With DFT (LDA), we obtain for a neutral Ca vacancy in CaYAgCu (space group F-43m) (32-atom cell, from the pure elements) (remark: doubtful: it includes the strain energy of another functional's geometry) a formation energy E_f of 2.94 eV. With DFT (LDA), we obtain for HfZrV10 (space group C2/m) (under biaxial strain of -0.8% in the (001) plane) a calculated Eg of 0.00 eV. Calculations on glassy HfO2–WO3–GeO2–TiO2 (53 mol% HfO2, 28 mol% WO3, 12 mol% GeO2, 7 mol% TiO2) with r2SCAN+rVV10 (remark: a learned potential made the glass; the cells have voids) yield a Cahill-Watson-Pohl minimum thermal conductivity at room temperature of 0.73 W m⁻¹ K⁻¹, a κ_min (Cahill-Pohl, high-T limit) of 0.77 W m⁻¹ K⁻¹, a longitudinal speed of sound of 3.84 km s⁻¹ and a transverse acoustic velocity of 2.15 km s⁻¹. Calculations on Mg2ScAl3O8 (space group R-3m) with DFT-PBEsol yield a mean electronic dielectric constant ε∞ of 3.368, a directionally averaged lattice thermal conductivity κL at room temperature of 24.66 W m⁻¹ K⁻¹, a κL perpendicular to c at room temperature of 22.30 W m⁻¹ K⁻¹, a κL along the c axis at room temperature of 29.39 W m⁻¹ K⁻¹, a κl,avg (300 K, no isotope scattering) of 24.87 W m⁻¹ K⁻¹ and a n∞ (orientational average) of 1.835. Calculations on Pd2In3 (space group P-3m1) (under uniaxial strain of +2.4% in the [0001] direction, other dimensions fixed) with TM (remark: doubtful) yield a ΔE vs. the undeformed cell of 6.189 meV atom⁻¹. Calculations on Ni7InAs2 (space group I4/mmm) with DFT-r2SCAN yield a DOS at the Fermi level of 0.53 per eV per atom. Calculations on Ge8Se7S (space group P-1) with GW (G0W0 from r2SCAN) yield a quasiparticle weight at the valence band maximum of 0.77, a renormalisation factor Z at the conduction-band minimum of 0.78 and a calculated band gap including spin-orbit coupling of 1.58 eV. With r2SCAN+rVV10, we obtain for Ca4Sb2S(1 1 0) surface (space group I-42d) (terminated by Ca (out of CaSb), with Ca, Sb (out of CaSb) and S beneath, from the bulk band edges) a surface EA of 1.07 eV. Calculations on Nb2Ru5GaSi2 (space group P4/mbm) with DFT-r2SCAN yield a mean imaginary dielectric constant ε₂ due to interband transitions at wavelengths of 800 to 2500 nm of 27. With r2SCAN with HSE06 band edges, we obtain for a molybdenum-on-niobium substitution in niobium pentoxide (space group P1) (position 1a, x/a = 0.71, y/b = 0.47, z/c = 0.0) (remark: further charges may be stable) a ZPL (h⁺ capture at q = 0) of 2.74 eV, a relaxation energy for hole capture in charge state 0 of 0.74 eV, a ⟨ħω⟩ (h⁺ capture, initial q = 0) of 93 meV, a peak emission energy Eem for hole capture at charge 0 (if radiative) of 2.00 eV and an emission FWHM at room temperature for hole capture in charge state 0 of 0.64 eV. With r2SCAN with HSE06 band edges, we obtain for a titanium-on-tantalum substitution in double perovskite strontium yttrium tantalate (remark: further charges may be stable) a number of unpaired electrons in the +1 charge state of 0.00, a number of unpaired electrons in the 0 charge state of 1, a number of unpaired electrons in the -1 charge state of 0.00 and a number of unpaired electrons in the -2 charge state of 1. With r2SCAN+rVV10 with HSE06 band edges, we obtain for WC-type MoP(10-10)/cubic InAs(110) (remark: this method failed a lab check: a barrier's change between two metals on one substrate) a φBn of -0.38 eV and a φBp of 0.67 eV.